Computed values

Q: What does r²SCAN give for Rb2CdO2 (Pbcn, orthorhombic)?
A: The electronic permittivity is 3.43, the ionic permittivity is 6.77, the refractive index is 1.85, the birefringence is 0.168, the reflectance below the gap is 0.089 and the electronic polarisability is 11.3 Å³ per formula unit.